VRu2Ga (P42/mmc)
functional: WC
remark: doubtful: it includes the strain energy of another functional's geometry
total energy with respect to the Fm-3m-ordered phase: 52.05 meV per atom